AMSET in r²SCAN gives ScKO2 (space group P6_3/mmc) (temperature: 300, carriers: electrons, doping: 19) a μ_e (AMSET, 300 K) of 33 cm²/Vs and a Seebeck coefficient calculated with AMSET at 300 K and an electron concentration of 10¹⁹ cm⁻³ of -331 μV/K.